DFT results

Cu₃Pt₃Pd₂ (C2/m, #12) | DFT-r2SCAN | bulk modulus 204 GPa
PbNb₄C₂ (R-3m, #166) | PET-MAD-S 1.6 (machine-learned potential) (remark: doubtful: the cell is unstable against strain in DFT) | bulk modulus 157 GPa
Ga₂Rh₃Mg (P-3m1, #164) | DFT-r2SCAN | bulk modulus 186 GPa
GaPt₂MgSr (I-4m2, #119) | DFT-r2SCAN | bulk modulus 90 GPa
Sc2ZrGa6 (P6/mmm) | DFT-r2SCAN | bulk modulus 98 GPa
SbSe (P-3m1, #164) | r2SCAN+rVV10 | bulk modulus 34 GPa
Cd₅Ir₂Ba (Immm, #71) | MACE-MPA-0 (machine-learned potential) | bulk modulus 46 GPa
AgPd₃La₄ (Pmm2, #25) | DFT-r2SCAN | bulk modulus 65 GPa